monoclinic Cm(CN2)Cl in P21/m by r²SCAN → nearest neighbours (C–N) 1.21 Å, nearest neighbours (Cm–N) 2.48 Å, nearest neighbours (Cm–Cl) 2.94 Å